First-principles data

We ran PBE+D3 on bcc Ba and found that its density of states within about 0.4 eV of the Fermi energy is 1.388 states/eV per atom. We ran DFT-r2SCAN on RhLaN (P4/mmm) and found that its crystallographic density D_x is 7.88 g/cm³, its E_compound − E_competing phases is 13 meV per atom, its E_coh is 5.72 eV/atom and its density of states at the Fermi level is 0.42 per eV per atom.